Simulation summary

Formula; Symmetry; Method; Volume of the unit cell (24 atoms) [Å³]
MnRuO4; I41md; DFT-r2SCAN; 237.4